| Crystal | Functional | Calculated E_gap [eV] | observed |
|---|---|---|---|
| rhombohedral CoLaO3 | DFT (PBE) | 0.0 | band gap = 0.8 eV (perovskite, approximate value) |